Calculations on AlRhS3 (R3c) with r2SCAN+rVV10 yield a net moment per formula unit of 0.00 μB.
With r2SCAN, we obtain for FePd$_{4}$P (#63) (remark: the magnetic order is undecided) a net magnetic moment of 3.82 μB/formula unit.